Calculated properties

crystal; space group; system; theory; remark; result; expt.
PdSiSe; Pca21; -; r2SCAN, of the electrons alone, at long wavelengths; -; "birefringence Δn 0.125; n 4.651"; -
NdGd(BO3)2; P21/m; -; r2SCAN meta-GGA; -; "r2SCAN full-QHA average linear CTE at 300 K 14.2 ppm/°C; percentage of the positive CTE contribution offset by negative-Grüneisen modes at 300 K (r2SCAN) 0.0 %"; -
VSSe; P3m1; sheet, 1 layer; PBE+D3(BJ); doubtful; cleavage energy E_cl 0.62 J m-2; -
Li2CeP2; P-3m1; -; r2SCAN meta-GGA; -; "theoretical density 3.61 g/cm³; energy relative to the most stable decomposition products 10 meV per atom; cohesive energy 3.93 eV per atom"; density 3.41 g/cm³ (anti-Ce2O2S (La2O3) type)
LaBi2O6; P-31m; -; r2SCAN meta-GGA; -; magnetization M 0.00 μ_B/atom; -
Sr2PtAgP2; Pmma; -; r2SCAN+rVV10; -; E_f -1.04 eV per atom; -
rhodium metal; -; (001) film, about 12 Å thick, with Pd for the outermost Rh; GGA-PBE; -; DOS near E_F (about ±0.2 eV) 1.735 states/eV per atom; -
Ga5Si11As4; R3m; -; r2SCAN meta-GGA; -; "theoretical density 3.73 g/cm³; energy relative to the most stable decomposition products 38 meV per atom; cohesive energy 3.99 eV per atom; DOS(E_F) 0.12 per eV per atom"; -
IrC2O2Cl3; C2/m; -; r2SCAN+D4; -; "theoretical density 3.78 g/cm³; energy relative to the most stable decomposition products 85 meV per atom"; -
NbWS4; Cm; sheet, 2 layers; PBE+D3(BJ); -; cleavage energy E_cl 0.63 J m-2; -
UCo3B2; P6/mmm; -; GGA-PBE; -; magnetization M 0.25 μ_B/atom; -
ZnOsO4; P2/c; -; MACE-MPA-0 (machine-learned potential); -; bulk elastic modulus 117 GPa; -
zinc-blende InP; F-43m; at 6 GPa; r2SCAN meta-GGA; -; effective mass of electrons 0.10 m_e; InP (F-43m) at ambient pressure: electron mass 0.079 m_e (298 K, density-of-states)
orthorhombic Sr2ScGaO5; -; -; GGA-PBE; -; volume 14.5 Å^3/atom; -
Th2N2Se; P-3m1; -; r2SCAN+rVV10; -; volume 20.1 Å^3/atom; -
Rb2MnBr4; I4/mmm; -; r2SCAN+U+rVV10; -; "theoretical density 3.81 g/cm³; energy relative to the most stable decomposition products 9 meV per atom"; -